Calculated properties

With HSE06 + spin-orbit coupling, we obtain for electrons in PbSO4 (space group Pnma) a peak thermoelectric power factor per relaxation time at 300 K of 14 ×10¹⁰ W/(m K² s), a peak thermoelectric power factor per relaxation time at 600 K of 24 ×10¹⁰ W/(m K² s) and a peak thermoelectric power factor per relaxation time at 900 K of 28 ×10¹⁰ W/(m K² s). Calculations on orthorhombic TaNbVMo intermetallic (space group Imm2) with DFT (r2SCAN) yield a Drude plasma energy ħΩ_p of 5.80 eV, a √⟨v_F²⟩ of 4.68 ×10⁵ m/s, a figure of merit ρ_0λ of 7.52 ×10⁻¹⁶ Ω m², a lowest plasma frequency ω_p of 4.50 eV, a maximum Drude plasma frequency of 6.92 eV and a ρλ product along the best axis of 5.30 ×10⁻¹⁶ Ω m². With DFT (r2SCAN), we obtain for orthorhombic aluminum ruthenium oxide AlRuO4 (space group Cmmm) a magnetic moment per atom of 0.00 Bohr magnetons per atom. Calculations on cubic hafnium iron phosphide HfFe4P12 (space group Im-3) with DFT (r2SCAN) yield a Drude plasma energy ħΩ_p of 0.74 eV, a √⟨v_F²⟩ of 2.39 ×10⁵ m/s and a figure of merit ρ_0λ of 307 ×10⁻¹⁶ Ω m². Calculations on the (110) surface plane of cubic TmNi4Cd intermetallic (space group F-43m) (top layer half a plane of Ni, then TmNi2Cd) with DFT (r2SCAN) yield a mean in-plane tensile surface stress of 1.7 N/m. With DFT (r2SCAN), we obtain for the (011) surface plane of monoclinic O6 P2 Sr1 (space group P2_1/c) (top layer O, then PO2, from the bulk band edges) a conduction band minimum below the vacuum level of 1.94 eV. Calculations on tetragonal barium gold zinc germanide BaAuZn2Ge (space group I4mm) with DFT (r2SCAN) yield an average volume per atom of 22.0 Å^3/atom. With r²SCAN + spin-orbit coupling, we obtain for holes in B-V2O5 (space group C2/c) a Seebeck coefficient S at T = 600 K and doping concentration 1e+18 cm⁻³ of 738 μV K⁻¹, a Seebeck coefficient S at T = 600 K and doping concentration 1e+19 cm⁻³ of 540 μV K⁻¹, a Seebeck coefficient S at T = 600 K and doping concentration 1e+20 cm⁻³ of 344 μV K⁻¹ and a Seebeck coefficient S at T = 600 K and doping concentration 1e+21 cm⁻³ of 166 μV K⁻¹.